Calculated properties

compound; symmetry; method; shear modulus [GPa]; Young's modulus [GPa]; Poisson ratio; density [g/cm³]; universal anisotropy index
CoNiZn4; Cmmm; r²SCAN; 48.6; 124; 0.28; 7.20; 2.4